Task: estimate the r2SCAN+rVV10 result for Ag5SbPON [P21].
Answer: density 7.98 g/cm³, energy above competing phases 245 meV/atom, cohesive energy 3.51 eV/atom and states at Fermi level 0.24 per eV per atom

Task: estimate the HSE06 result for C17H13N [C2/c].
Answer: calculated least direct gap 4.07 eV and calculated band gap with spin-orbit coupling 4.07 eV

Task: estimate the HSE06 + SOC result for CB electrons in wurtzite-derived zinc titanium nitride.
Answer: Seebeck coefficient at 300 K (doping 1e+18 per cm³) -550 μV/K, Seebeck coefficient at 300 K (doping 1e+19 per cm³) -353 μV/K, Seebeck coefficient at 300 K (doping 1e+20 per cm³) -171 μV/K and Seebeck coefficient at 300 K (doping 1e+21 per cm³) -48 μV/K

Q: What does r2SCAN with HSE06 band edges give for a La_{Sr} center in strontium aluminum oxide (Sr2Al2O5) [Ima2] (in the growth limit that most favours this defect)?
A: The formation energy with Fermi level at valence band top (charge +1) is -3.33 eV.

Task: estimate the r2SCAN result for francium europium silver fluoride (Fr2EuAgF6) [Fm-3m].
Answer: net moment 0.00 μB/atom

Task: estimate the r2SCAN result for ZrNb5 intermetallic [Cmmm].
Answer: volume 18.8 Å³/atom

Q: What does r2SCAN+rVV10 give for CsK2Sn2Cl7 [Imm2]?
A: The quadrupole coupling size (K) is 2.93 MHz, the highest NQR line (K) is 1.59 MHz, the field gradient Vzz (Sn) is -12.5 ×10²¹ V/m² and the field gradient's asymmetry (Sn) is 0.46.

Q: What does r2SCAN give for ordered W0.25Mo0.75 [P4/mmm]?
A: The unscreened plasma energy of free electrons is 7.42 eV, the least unscreened plasma energy over polarisations is 7.32 eV, the lowest plasmon is 10.90 eV, the sunlight absorbed by an opaque piece is 35 %, the daylight through a 10 nm film is 15 % and the width of hyperbolic range is 0.00 eV.

Task: estimate the r2SCAN+rVV10 result for cesium yttrium bismuth sulfide (Cs2Y2Bi2S) [I4/mmm].
Answer: states at the Fermi level 0.28 per eV per atom

Task: estimate the r2SCAN result for Ca2Ni9Al8 intermetallic [R-3m].
Answer: energy of formation -0.54 eV/atom

Q: What does optB88-vdW give for C12H12S4 [P21/c] (at 3 GPa)?
A: The hole mass (harmonic mean over directions) is 0.696 m_e.

Q: What does r2SCAN with HSE06 band edges give for a P_{O} center in ordered Hf0.5Zr0.5O2 [P21] (at (0.43, 0.14, 0.37) on Wyckoff site 2a, growth optimized to form this defect) (remark: further charges may be stable)?
A: The formation energy with Fermi level in mid gap is 4.04 eV.